LiRu$_{2}$(P$_{2}$O$_{7}$)$_{2}$ (space group P$\bar{1}$, No. 2); DFT-r2SCAN; energy above the hull (EAH) 8 meV per atom; cohesive energy 5.22 eV atom⁻¹; D(E$_{F}$) 0.17 per eV per atom; Sommerfeld parameter γ from the bare DOS at E$_{F}$ 8.2 mJ/(mol K²); theoretical density 3.66 g/cm³
Mg$_{14}$AgIn (space group P4/mmm, No. 123); DFT-r2SCAN; energy above the hull (EAH) 34 meV per atom; cohesive energy 1.85 eV atom⁻¹; D(E$_{F}$) 0.36 per eV per atom; Sommerfeld parameter γ from the bare DOS at E$_{F}$ 13.6 mJ/(mol K²); theoretical density 2.67 g/cm³
MgAgSn (space group F-43m); DFT-r2SCAN; energy above the hull (EAH) 0.0 meV per atom; cohesive energy 2.77 eV atom⁻¹; D(E$_{F}$) 0.34 per eV per atom; Sommerfeld parameter γ from the bare DOS at E$_{F}$ 2.43 mJ/(mol K²); theoretical density 6.13 g/cm³; ΔE$_{f}$ with SOC -0.155 eV atom⁻¹
Ti$_{10}$Ge$_{3}$As$_{3}$ (space group P$\bar{6}$2m, No. 189); DFT-r2SCAN; energy above the hull (EAH) 14 meV per atom; cohesive energy 5.06 eV atom⁻¹; D(E$_{F}$) 0.68 per eV per atom; Sommerfeld parameter γ from the bare DOS at E$_{F}$ 25.4 mJ/(mol K²); theoretical density 6.01 g/cm³
MoInSn (space group Fddd, No. 70); DFT-r2SCAN; energy above the hull (EAH) 103 meV per atom; cohesive energy 3.69 eV atom⁻¹; D(E$_{F}$) 0.48 per eV per atom; Sommerfeld parameter γ from the bare DOS at E$_{F}$ 3.42 mJ/(mol K²); theoretical density 8.58 g/cm³; ΔE$_{f}$ with SOC 0.077 eV atom⁻¹
MgPd$_{3}$ (space group Pmmn, No. 59); DFT-r2SCAN; energy above the hull (EAH) 14 meV per atom; cohesive energy 3.96 eV atom⁻¹; D(E$_{F}$) 0.60 per eV per atom; Sommerfeld parameter γ from the bare DOS at E$_{F}$ 5.64 mJ/(mol K²); theoretical density 9.34 g/cm³
Sc$_{5}$CSe$_{4}$ (space group I4/mmm, No. 139); DFT-r2SCAN; energy above the hull (EAH) 88 meV per atom; cohesive energy 5.38 eV atom⁻¹; D(E$_{F}$) 0.39 per eV per atom; Sommerfeld parameter γ from the bare DOS at E$_{F}$ 9.1 mJ/(mol K²); theoretical density 4.80 g/cm³
Cu$_{2}$BCl$_{6}$ (space group Ibam, No. 72); r²SCAN+U+rVV10; energy above the hull (EAH) 80 meV per atom; D(E$_{F}$) 0.12 per eV per atom; Sommerfeld parameter γ from the bare DOS at E$_{F}$ 2.43 mJ/(mol K²); theoretical density 2.78 g/cm³
Ca$_{2}$Pd$_{6}$P (space group R$\bar{3}$m, No. 166); DFT-r2SCAN; energy above the hull (EAH) 0.0 meV per atom; cohesive energy 4.37 eV atom⁻¹; D(E$_{F}$) 0.26 per eV per atom; Sommerfeld parameter γ from the bare DOS at E$_{F}$ 5.58 mJ/(mol K²); theoretical density 7.99 g/cm³
Sc6As3SeS2 (space group C2/m); DFT-r2SCAN; energy above the hull (EAH) 12 meV per atom; cohesive energy 5.26 eV atom⁻¹; D(E$_{F}$) 0.38 per eV per atom; Sommerfeld parameter γ from the bare DOS at E$_{F}$ 10.8 mJ/(mol K²); theoretical density 4.50 g/cm³
BaRhSn (space group P4/nmm, No. 129); DFT-r2SCAN; energy above the hull (EAH) 32 meV per atom; cohesive energy 4.22 eV atom⁻¹; D(E$_{F}$) 0.86 per eV per atom; Sommerfeld parameter γ from the bare DOS at E$_{F}$ 6.09 mJ/(mol K²); theoretical density 6.82 g/cm³; ΔE$_{f}$ with SOC -0.642 eV atom⁻¹
PdSb (space group P21/m); DFT-r2SCAN; energy above the hull (EAH) 102 meV per atom; cohesive energy 3.65 eV atom⁻¹; D(E$_{F}$) 0.47 per eV per atom; Sommerfeld parameter γ from the bare DOS at E$_{F}$ 2.22 mJ/(mol K²); theoretical density 9.53 g/cm³; ΔE$_{f}$ with SOC -0.319 eV atom⁻¹; vs observed: PdSb (sudburyite, P63/mmc): density = 9.41 g/cm³ (X-ray density)